r2SCAN predicts that Cu14ZnGe (Amm2) has a shortest Cu–Cu distance of 2.52 Å, a NN Cu–Ge separation of 2.54 Å and a NN Cu–Zn separation of 2.54 Å.

r²SCAN+rVV10 gives Cu3GaTe4 (R3m) a NN Cu–Te separation of 2.51 Å and a NN Ga–Te separation of 2.57 Å.